First-principles data

According to r²SCAN+rVV10, SrCo2Al3 (P6/mmm) (remark: doubtful) has a density of states within about 0.2 eV of the Fermi level of 0.651 states/eV per atom.

At the mBEEF level, Mo3SSe2Te3 (P3m1, #156) shows a density of states within about 0.2 eV of the Fermi level of 0.357 states/eV per atom.

According to HSE12s, Mg2Si (P4/nmm, #129) has a density of states within about 0.2 eV of the Fermi level of 0.231 states/eV per atom.

At the PBEsol+U level, Co2GdGe2 (I4/mmm, #139) (cell parameters taken from NpCo2Ge2) shows a density of states within about 0.2 eV of the Fermi level of 0.642 states/eV per atom, a spin polarisation near the Fermi level of 12.41 % and a largest spin moment on one atom of 7.072 μB.

At the r²SCAN level, Mg6ZnGa2 (P-62m) shows a density of states within about 0.2 eV of the Fermi level of 0.424 states/eV per atom.

According to r²SCAN, Mg4NiAu2 (R-3m) has a density of states within about 0.2 eV of the Fermi level of 0.340 states/eV per atom.

At the r²SCAN level, ZnAu2PdY4 (R-3m, #166) (under uniaxial strain of -1% in the [11-20] direction) shows a density of states within about 0.2 eV of the Fermi level of 0.532 states/eV per atom, an energy relative to the unstrained cell of 0.622 meV/atom and a uniaxial stress, positive in tension of -0.867 GPa.

At the optB86b-vdW level, Zr3GeP (Cmcm, #63) shows a density of states within about 0.2 eV of the Fermi level of 0.650 states/eV per atom.